DFT results

Task: estimate the rev-vdW-DF2 result for ScI2 (space group Fm-3m).
Answer: unit cell volume (Z = 4) 395.6 Å³

Task: estimate the r2SCAN result for ordered Sn0.125Ge0.875 (space group P-43m).
Answer: unit cell volume 194.6 Å³, number of atoms in the cell 8 and volume per atom 24.32 Å³